{"formula": "chalcopyrite magnesium silicon arsenide", "sg": "#122", "xc": "r2SCAN", "density-of-states mass of the electrons [mₑ]": 0.36, "density-of-states mass of the holes [mₑ]": 0.41, "electrons' least distance to the next band, among the states near their edge [eV]": 0.67, "electron mass in the lightest direction [mₑ]": 0.34, "electron mass in the heaviest direction [mₑ]": 0.41, "distance from the electrons' edge to the other spin's [eV]": 0.00}
{"formula": "AgInMgTe3", "sg": "#8", "xc": "r2SCAN+rVV10, without spin-orbit coupling, at 300 K", "density-of-states mass of the electrons [mₑ]": 0.14, "density-of-states mass of the holes [mₑ]": 1.84}